Calculated properties

formula & space group & functional & magnetic moment per formula unit [μB] \\
\hline
AgHgSBr & P2/m, monoclinic & r2SCAN+rVV10 & 0.00 \\
Ca$_{2}$Pd$_{3}$Ge & R$\bar{3}$m, rhombohedral & r2SCAN+rVV10 & 0.00 \\